Pb/ZnO(0001) interface by r2SCAN with HSE06 band edges (remark: this method failed its lab check) => barrier height ΦBn -0.30 eV, barrier height ΦBp 2.80 eV
VScO2Br2 (space group Pmm2) by r2SCAN+U+rVV10 => average electron effective mass 3.70 mₑ
BiZr3 (space group P2_1/m) by r2SCAN => dNN(Zr–Bi) 3.04 Å
CsBi (space group P212121) by r2SCAN+rVV10 => ΔEf -0.5 eV atom⁻¹